r2SCAN meta-GGA run on monoclinic AlGa3PAs3 in Cm, monoclinic finished: unit cell volume = 354.0 Å³, number of formula units Z = 2
GGA-PBEsol run on hexagonal LuKPo2 in P63/mmc, hexagonal finished: volume of the conventional unit cell (8 atoms) = 286.8 Å³, volume per atom = 35.85 Å³
PW91 run on tetragonal LaRhSi3 (lanthanum rhodium silicide) in I4mm, tetragonal finished: unit-cell volume (Z = 2) = 182.2 Å³
r²SCAN+rVV10 run on monoclinic Ti2N2ClF in P21/m, monoclinic finished: unit cell volume = 177.6 Å³, number of formula units Z = 2
r²SCAN+rVV10 run on KNa4Cl5 in R-3m finished: cell volume (hexagonal axes) = 689.1 Å³, number of formula units Z = 3
HSE06 hybrid DFT run on monoclinic Al2Ag2SO3 in Pc, monoclinic finished: volume of the unit cell (16 atoms) = 236.3 Å³
vdW-DF-C09 run on CsCl-type AgBr in Pm-3m, cubic finished: volume of the conventional unit cell (Z = 1) = 42.16 Å³, volume per atom = 21.08 Å³
r2SCAN meta-GGA run on rhombohedral CuHfO3 (copper hafnium oxide) in R3c, rhombohedral finished: unit cell volume (hexagonal axes, 30 atoms) = 339.2 Å³
WC run on rhombohedral SiGe9 in R3m, rhombohedral finished: cell volume V (hexagonal axes) = 694.0 Å³, number of formula units Z = 3
r2SCAN meta-GGA run on KLiTaNbO6 in R3 finished: volume of the conventional unit cell (hexagonal axes) = 371.0 Å³, number of formula units Z = 3
PET-OMAD-S (machine-learned potential) run on tetragonal In-Sn compound In3Sn in I4/mmm, tetragonal finished: conventional cell volume (Z = 2) = 206.8 Å³
GGA-PBEsol run on Ge3SiO8 in Cmmm finished: unit-cell volume = 216.4 Å³, number of formula units Z = 2, volume per atom = 9.016 Å³
vdW-DF-C09 run on Ti3NiSi8 in Pm-3m finished: conventional cell volume = 198.5 Å³, number of atoms in the cell = 12
r2SCAN meta-GGA run on rhombohedral AgBiSe2 in R-3m finished: conventional cell volume (hexagonal axes) = 298.3 Å³, number of atoms in the cell = 12, volume per atom = 24.86 Å³
r2SCAN meta-GGA run on orthorhombic Cs2HfO3 (cesium hafnium oxide) in Cmcm, orthorhombic finished: unit cell volume (24 atoms) = 516.6 Å³
r²SCAN+rVV10 run on NbHfSTe3 in P3m1 finished: volume of the conventional unit cell (Z = 1) = 161.7 Å³
OFR2 run on orthorhombic Ca-Au-Li compound CaAuLi in Imm2, orthorhombic finished: unit cell volume = 255.8 Å³, number of atoms in the cell = 12
r2SCAN meta-GGA run on trigonal InMoN2 (indium molybdenum nitride) in P3m1, trigonal finished: unit-cell volume (Z = 5) = 262.4 Å³, volume per atom = 13.12 Å³
DFT-LDA run on NaCl-type InSb finished: cell volume V = 216.0 Å³, number of atoms in the cell = 8, volume per atom = 27.00 Å³
r2SCAN meta-GGA run on monoclinic ErKSi2O6 in C2/c, monoclinic finished: unit cell volume = 518.0 Å³, number of atoms in the cell = 40
GGA-PBEsol run on BaLaSi4 in P2/m finished: unit cell volume = 136.3 Å³, number of formula units Z = 1
PET-OMat-S (machine-learned potential) run on SrSnSe2 in R-3m finished: cell volume (hexagonal axes, 12 atoms) = 360.4 Å³, volume per atom = 30.03 Å³
r²SCAN+SOC run on CrB-type CoY in Cmcm, orthorhombic finished: cell volume V = 160.8 Å³, number of formula units Z = 4
r2SCAN meta-GGA run on monoclinic Ca3WInAs5 (calcium tungsten indium arsenide) in Cm, monoclinic finished: volume of the unit cell = 3984 Å³, number of formula units Z = 16
MACE-MPA-0 (machine-learned potential) run on cubic perovskite CaSnO3 in Pm-3m finished: cell volume (Z = 1) = 67.30 Å³
r2SCAN meta-GGA run on chalcopyrite AlAgTe2 finished: conventional cell volume = 491.4 Å³, number of formula units Z = 4, volume per atom = 30.71 Å³
GGA-PBEsol run on hexagonal SrAgAs (strontium silver arsenide) in P63/mmc, hexagonal finished: volume of the conventional unit cell (Z = 2) = 144.4 Å³
PET-MAD-S 1.6 (machine-learned potential) run on Y4BiTe3 in P2/c finished: conventional cell volume = 477.3 Å³, number of atoms in the cell = 16
r2SCAN meta-GGA run on monoclinic La-Ag-Al compound La2AgAl2 in C2/m, monoclinic finished: conventional cell volume (20 atoms) = 523.8 Å³
DFT-LDA run on hexagonal NaHgSb (sodium mercury antimonide) in P63/mmc, hexagonal finished: unit cell volume (Z = 2) = 159.0 Å³, volume per atom = 26.49 Å³
EAM (force field) run on hexagonal Ta-Co-Cu compound Ta3Co2Cu3 in P-62m, hexagonal finished: unit cell volume (Z = 1) = 113.4 Å³
r2SCAN meta-GGA run on monoclinic Ge2TaO6 in P21/c, monoclinic finished: unit-cell volume = 781.9 Å³, number of formula units Z = 8